First-principles data

With PET-OMAD-S (machine-learned potential), we obtain for the neutral point defect Ge(Pt) (site 3 of 3) in tetragonal NiPt4Ca2Ge3 (space group No. 115) (30-atom supercell, referenced to the pure elements) a formation enthalpy of 0.67 eV.
Calculations on the neutral point defect Va(Pd) in monoclinic Ga3Pd7 (space group No. 12) (Pd-rich chemical potentials, position 4i, (x, y, z) = (0.21, 0, 0.64)) with DFT-r2SCAN yield a formation enthalpy of 1.29 eV.
With rMS-RPBEl, we obtain for a neutral Ga vacancy (site 1 of 3) in Ga3B2P5 (space group R3m) (30-atom cell, from the pure elements) (remark: doubtful: it includes the strain energy of another functional's geometry) a formation enthalpy of 2.77 eV.
Calculations on the neutral point defect Va(C) in o-MAX AlMo2TiC2 (at the C-rich extreme) with DFT-r2SCAN yield a formation enthalpy of 1.18 eV.
Calculations on a neutral O vacancy in Gd2MgIrO6 (space group P21/c) (O-rich) with DFT-r2SCAN yield a formation enthalpy of 4.17 eV.
With DFT-r2SCAN, we obtain for the neutral point defect Va(Ca) in orthorhombic In4PdCa (space group No. 63) (at the Ca-rich extreme) a formation enthalpy of 2.46 eV.
Calculations on a neutral S vacancy in MgCdS2 (space group R3m) (site 3a at 0 0 0.88, S-rich) with DFT-r2SCAN yield a formation enthalpy of 2.97 eV.
Calculations on the neutral point defect Pd(i) in trigonal Pd9Ca2Sb4 (space group No. 164) (45-atom supercell, referenced to the pure elements) with DFT-HSE06 (remark: doubtful: it includes the strain energy of another functional's geometry) yield a formation enthalpy of -0.56 eV.
With DFT-r2SCAN, we obtain for the neutral point defect Zn(Ti) in tetragonal Zn4Cu3Ti (space group No. 123) (32-atom supercell, referenced to the pure elements) a formation enthalpy of 0.63 eV.
With DFT-r2SCAN, we obtain for a neutral Sc vacancy in ScFe6Sn6 (space group P6/mmm) (Sc-rich) a formation enthalpy of 1.56 eV.
With MACE-MPA-0 (machine-learned potential), we obtain for a neutral Lu-on-Fe antisite (12-fold site) in LuFe4B (space group P6/mmm) (36-atom cell, from the pure elements) a formation enthalpy of 2.33 eV.
With DFT-PBEsol, we obtain for the neutral point defect Te(Se) in monoclinic Ge6S3SeTe2 (space group No. 6) (48-atom supercell, referenced to the pure elements) a formation enthalpy of 0.45 eV.
Calculations on the neutral point defect H(i) in monoclinic Ca6S5 (space group No. 12) (S-rich case, periodic cell with 33 atoms) with DFT-PBEsol yield a formation enthalpy of -0.78 eV.
Calculations on the neutral point defect Va(Ni) (next to 8 Fe and 4 Ni) in monoclinic Ni3Fe5Mn2 (space group No. 10) (40-atom supercell, referenced to the pure elements) with r²SCAN+rVV10 (remark: doubtful: it includes the strain energy of another functional's geometry) yield a formation enthalpy of 2.09 eV.
Calculations on the neutral point defect Va(Sr) in monoclinic TaInSr2O6 (space group No. 14) (at the Sr-rich extreme) with DFT-r2SCAN yield a formation enthalpy of 9.97 eV.
With DFT-HSE06, we obtain for a neutral Cd vacancy (next to 2 Se and 2 Te) in Cd8SSe2Te5 (space group Pmm2) (32-atom cell, from the pure elements) (remark: doubtful: it includes the strain energy of another functional's geometry) a formation enthalpy of 3.56 eV.
Calculations on the neutral point defect Va(Sb) in tetragonal Zr2Sb (space group No. 139) (Zr-rich case, periodic cell with 30 atoms) with DFT-HSE06 (remark: doubtful: it includes the strain energy of another functional's geometry) yield a formation enthalpy of 2.68 eV.
Calculations on a neutral Mg vacancy in MgY2ZrO6 (space group P21/c) (40-atom cell, from the pure elements) with DFT (LDA) (remark: doubtful: it includes the strain energy of another functional's geometry) yield a formation enthalpy of 9.77 eV.
With rev-vdW-DF2, we obtain for the neutral point defect Va(Sn) (next to 4 S and 2 Te) in monoclinic SnHfS2Te2 (space group No. 8) (36-atom supercell, referenced to the pure elements) (remark: doubtful: it includes the strain energy of another functional's geometry) a formation enthalpy of 2.00 eV.
With DFT-r2SCAN, we obtain for the neutral point defect Va(Ga) in rhombohedral AlGaO3 (space group No. 155) (at the Ga-rich extreme) a formation enthalpy of 9.70 eV.
Calculations on the neutral point defect Va(N) in hexagonal WMnN2 (space group No. 194) (32-atom supercell, referenced to the pure elements) with DFT-HSE06 (remark: doubtful: it includes the strain energy of another functional's geometry) yield a formation enthalpy of 1.89 eV.
Calculations on the neutral point defect Va(Al) in cubic Al2Ni6Dy3 (space group No. 229) (at the Al-rich extreme) with DFT-r2SCAN yield a formation enthalpy of 2.59 eV.
Calculations on a neutral Ca vacancy in CaNiSi3 (space group I4mm) (25-atom cell, from the pure elements) with DFT-HSE06 (remark: doubtful: it includes the strain energy of another functional's geometry) yield a formation enthalpy of 3.13 eV.
With DFT-r2SCAN, we obtain for the neutral point defect H(i) in tetragonal Al3Cu2Pt3 (space group No. 99) (32-atom supercell, referenced to the pure elements) a formation enthalpy of 0.56 eV.
Calculations on the neutral point defect Bi(Te) (site 3 of 5) in a sheet of BiSb3SeTe5 (20-atom supercell, referenced to the pure elements) with DFT-PBEsol yield a formation enthalpy of 1.26 eV.
Calculations on the neutral point defect As(In) (site 1 of 5) in triclinic AlIn5As4Sb2 (space group No. 1) (24-atom supercell, referenced to the pure elements) with DFT (LDA) (remark: doubtful: it includes the strain energy of another functional's geometry) yield a formation enthalpy of 1.56 eV.
Calculations on the neutral point defect Va(S) in 4H-SnS2 (space group No. 186) (at the S-rich extreme) with HSE06+D3 yield a formation enthalpy of 2.41 eV.
Calculations on the neutral point defect Va(Se) in tetragonal Tl2SeBr6 (space group No. 87) (36-atom supercell, referenced to the pure elements) with DFT (LDA) (remark: doubtful: it includes the strain energy of another functional's geometry) yield a formation enthalpy of 2.52 eV.
Calculations on a neutral Ni-on-Si antisite (9-fold site) in Hf2ZrNi4Si4 (space group C2/m) (33-atom cell, from the pure elements) with DFT-r2SCAN yield a formation enthalpy of 1.76 eV.
With r²SCAN+D3(BJ), we obtain for a neutral S-on-Mo antisite (next to 5 S and 1 Se) in Mo5S6Se4 (space group Cm) (30-atom cell, from the pure elements) a formation enthalpy of 6.17 eV.
With DFT-r2SCAN, we obtain for a neutral Ca vacancy in CaIrO3 (space group Cmcm) (Ca-rich) a formation enthalpy of 6.40 eV.
With BEEF-vdW, we obtain for the neutral point defect Va(Se) in orthorhombic Cd3MgSeTe3 (space group No. 38) (32-atom supercell, referenced to the pure elements) (remark: doubtful: it includes the strain energy of another functional's geometry) a formation enthalpy of 2.26 eV.